Calculated properties

r²SCAN+D3(BJ)-ATM gives CaZnMg₂O₄ in Pmm2 a maximum zone-centre phonon frequency ω_max of the modelled cell of 585.1 cm⁻¹ and an E_mix (ref. CaMgO₂ and ZnMgO₂, both Pmmn) of 32.64 meV atom⁻¹.

r²SCAN gives ordered K₀.₅Na₀.₅ICl₂ in P-1 a maximum zone-centre phonon frequency ω_max of the modelled cell of 263.2 cm⁻¹ and an E_mix (ref. KICl₂ and NaICl₂, both C2/c) of 2.700 meV atom⁻¹.

HSE gives ordered Cs₃AuI₁.₅Br₀.₅ in C2 a maximum zone-centre phonon frequency ω_max of the modelled cell of 69.48 cm⁻¹ and an E_mix (ref. Cs₃AuI₂ and Cs₃AuBr₂, both Immm) of 2.106 meV atom⁻¹.

MACE-MPA-0 (machine-learned potential) gives HfPdAgAl in P-43m a maximum zone-centre phonon frequency ω_max of the modelled cell of 239.2 cm⁻¹ and an energy relative to the F-43m ordering of -3.484 meV atom⁻¹.

vdW-DF-cx gives TlInZnSiTe₄ in I222 (remark: doubtful: differences from other cells or methods may come from unequal k-meshes, smearings or other settings) a maximum zone-centre phonon frequency ω_max of the modelled cell of 333.4 cm⁻¹.

GGA-PBEsol gives Ru₂NiPdP₂ in P-4m2 a maximum zone-centre phonon frequency ω_max of the modelled cell of 457.9 cm⁻¹ and an E_mix (ref. RuPdP and RuNiP, both F-43m) of 17.23 meV atom⁻¹.

HSE predicts that ordered Ba₀.₅Ca₀.₅BiO₂I in Amm2 has a maximum zone-centre phonon frequency ω_max of the modelled cell of 548.2 cm⁻¹ and an E_mix (ref. CaBiO₂I and BaBiO₂I, both Cmcm) of 12.10 meV atom⁻¹.

PET-OMat-S (machine-learned potential) predicts that MgCoPtSi₂ in C2/m (superlattice with a 1 + 1 repeat) has a maximum zone-centre phonon frequency ω_max of the modelled cell of 392.7 cm⁻¹.

EAM (force field) gives L12 Pt₃Cu in Pm-3m a maximum zone-centre phonon frequency ω_max of the modelled cell of 203.2 cm⁻¹.

GGA-PBEsol gives ordered LiMg₀.₅Zn₀.₅As in P-4m2 a maximum zone-centre phonon frequency ω_max of the modelled cell of 407.0 cm⁻¹ and an E_mix (ref. LiMgAs and LiZnAs, both F-43m) of 16.73 meV atom⁻¹.

PET-OMat-S (machine-learned potential) predicts that YHgGa₂Al in F222 has a maximum zone-centre phonon frequency ω_max of the modelled cell of 266.1 cm⁻¹.

r²SCAN gives RbPbBr₃ in Pnma a maximum zone-centre phonon frequency ω_max of the modelled cell of 150.7 cm⁻¹.

MACE-MPA-0 (machine-learned potential) predicts that Mg₂NiO₃ in Immm (uniaxially strained by -1.5% along [100]) has a maximum zone-centre phonon frequency ω_max of the modelled cell of 522.0 cm⁻¹, an E_strain of 1.878 meV atom⁻¹ and a tension-positive uniaxial stress of -4.178 GPa.

PET-OMat-S+D3(BJ) (machine-learned potential) predicts that SiSeS in P2/m has a maximum zone-centre phonon frequency ω_max of the modelled cell of 519.6 cm⁻¹ and an E_mix (ref. SiS₂ and SiSe₂, both P-3m1) of 14.09 meV atom⁻¹.

r²SCAN predicts that MgZn₂STe₂ in Imm2 has a maximum zone-centre phonon frequency ω_max of the modelled cell of 327.8 cm⁻¹.

PET-OMat-S (machine-learned potential) gives Mn2C in Pnnm a maximum zone-centre phonon frequency ω_max of the modelled cell of 714.8 cm⁻¹.